Calculated properties

crystal, space group, functional, energy given off on taking up O2 by the RPA [eV per molecule]
SnIn2ZnP4, #121, the RPA on a reaction (on r2SCAN's orbitals), 6.43